First-principles data

DFT (PBEsol) predicts that Rh₃Ti₂Y in P4/mmm has a unit cell volume (Z = 1) of 96.49 Å³ and a volume per atom of 16.08 Å³.
DFT (PBEsol) gives Al2InBi3 in P6/mmm a volume of the unit cell of 160.0 Å³ and a number of formula units Z of 1.
DFT (PBE) gives rock-salt yttrium mononitride a cell volume V of 118.4 Å³ and a number of atoms in the cell of 8.
HSE06 hybrid DFT predicts that HfInPd₆ in P4/mmm has a unit cell volume (Z = 1) of 127.4 Å³.